Simulation summary

Formula & Space group & System & observed & Theory & Result \\
\hline
InAl$_2$N$_3$ & P$\bar{3}$m1, trigonal & at 6 GPa & - & PBEsol on HSE06 bands + spin-orbit coupling & electron mobility at 300 K (mean over directions) 478.4 cm²/(V s); electron mobility at 300 K (in the basal plane) 453.7 cm²/(V s); electron mobility at 300 K (along c) 527.8 cm²/(V s); hole mobility at 300 K (mean over directions) 50.52 cm²/(V s); hole mobility at 300 K (in the basal plane) 33.66 cm²/(V s); hole mobility at 300 K (along c) 84.25 cm²/(V s) \\
wurtzite CdSe & P63mc & -2.25% uniaxial strain along [11-20] & CdSe (P63mc): hole mobility 75 cm²/(V s) (single crystal, 298 K, drift mobility, semi-insulating, vapour-grown, transient EBC time-of-flight); unstrained CdSe (hexagonal (α), P63mc): electron mobility 650 cm²/(V s) & PBEsol on HSE06 bands + spin-orbit coupling & electron mobility at 300 K (mean over directions) 729.8 cm²/(V s); electron mobility at 300 K (along the stress) 717.3 cm²/(V s); electron mobility at 300 K (across the stress, on average) 736.0 cm²/(V s); hole mobility at 300 K (mean over directions) 53.21 cm²/(V s); hole mobility at 300 K (along the stress) 92.75 cm²/(V s); hole mobility at 300 K (across the stress, on average) 33.44 cm²/(V s) \\